Within DFT-r2SCAN, ordered Ba$_{0.4}$Sr$_{0.6}$Nb$_{2}$O$_{6}$ (space group P1, No. 1) is found to have a formation energy of -3.10 eV per atom.

Rb$_{2}$GeTe$_{5}$ (space group I4/mcm, No. 140) was studied in r2SCAN+rVV10, where its formation energy equals -0.59 eV per atom.

Within r2SCAN+U, CaCuGe2O6 (space group P21/c) is found to have a formation energy of -2.04 eV per atom.

Cu$_{2}$Pd$_{3}$Se$_{8}$ (space group C2/m, No. 12) was studied in DFT-r2SCAN, where its formation energy equals -0.17 eV per atom.

Within DFT-r2SCAN, LiCuTe (space group F$\bar{4}$3m, No. 216) is found to have a formation energy of -0.62 eV per atom.

Cr3RuRh4 (space group I4/mmm) was studied in DFT-r2SCAN, where its formation energy equals -0.12 eV per atom.

Within DFT-HSE06, Li$_{2}$CdI$_{4}$ (space group I$\bar{4}$2m, No. 121) is found to have a formation energy of -1.17 eV per atom.

Within LAK, Hf$_{3}$TaC$_{4}$ (space group Pmmm, No. 47) (remark: doubtful: it includes the strain energy of another functional's geometry) is found to have a formation energy of -1.01 eV per atom.

MgHg$_{2}$MnTe$_{4}$ (space group P$\bar{4}$m2, No. 115) was studied in TPSS (remark: not the ground state; doubtful: it includes the strain energy of another functional's geometry), where its formation energy equals -0.31 eV per atom.

Within r2SCAN+U+rVV10, NH$_{4}$V(NH$_{3}$)O(PO$_{4}$) (space group P2$_{1}$, No. 4) is found to have a formation energy of -1.36 eV per atom.

LaNdMn$_{2}$As$_{2}$Te$_{2}$ (space group P3m1, No. 156) was studied in r2SCAN+rVV10, where its formation energy equals -1.11 eV per atom.

Within DFT-r2SCAN, Mg$_{5}$In$_{4}$Sn (space group P4/mmm, No. 123) is found to have a formation energy of -0.13 eV per atom.